DFT results

| Crystal | Symmetry | Theory | Result |
|---|---|---|---|
| orthorhombic AlPt₂In | Pmm2, orthorhombic | HISS | unit-cell volume (4 atoms) 72.54 Å³; volume per atom 18.14 Å³ |
| rhombohedral Co₅In₂Ni | R3m, rhombohedral | PBEsol | unit-cell volume (hexagonal axes) 314.5 Å³; number of atoms in the cell 24; volume per atom 13.11 Å³ |
| orthorhombic Pd₂GeSi | Pmc2₁, orthorhombic | RPBE | unit-cell volume 130.7 Å³; number of formula units Z 2 |
| orthorhombic NbAuLi | Cmme, orthorhombic | PBEsol | unit-cell volume (Z = 4) 197.9 Å³ |
| tetragonal MnPdAs | P4/nmm, tetragonal | r2SCAN | unit-cell volume 97.74 Å³; number of formula units Z 2 |
| Zr8Mo | I4/mmm | HSE06 | unit-cell volume (Z = 2) 401.2 Å³ |
| trigonal InC | P-3m1, trigonal | r2SCAN+rVV10 | unit-cell volume 1450 Å³; number of atoms in the cell 80 |
| trigonal Fe₂Co | P-3m1, trigonal | HSE06 | unit-cell volume (6 atoms) 70.97 Å³ |
| Sc4Ni2Tl5 | P2/m | r2SCAN | unit-cell volume 232.2 Å³; number of atoms in the cell 11 |
| beta-quartz germanium oxide | - | PBE+D3(BJ) | unit-cell volume (9 atoms) 149.2 Å³; volume per atom 16.58 Å³ |
| pyrochlore thulium stannate | - | r2SCAN | unit-cell volume (88 atoms) 1092 Å³; volume per atom 12.41 Å³ |
| tetragonal ZnIn₂ZrN₄ | I-4, tetragonal | r2SCAN+D3(BJ) | unit-cell volume (16 atoms) 231.5 Å³ |
| orthorhombic Ti₄PtCu | Cmmm, orthorhombic | r2SCAN | unit-cell volume (Z = 2) 187.0 Å³; volume per atom 15.58 Å³ |
| hexagonal HfPd₂ | P6/mmm, hexagonal | PET-OMat-S (machine-learned potential) | unit-cell volume 51.66 Å³; number of atoms in the cell 3 |
| Ag2CuPSe4 | I-4 | GAM | unit-cell volume 412.0 Å³; number of atoms in the cell 16 |
| rhombohedral COSe | R3m, rhombohedral | optPBE-vdW | unit-cell volume (hexagonal axes) 217.3 Å³; number of formula units Z 3; volume per atom 24.14 Å³ |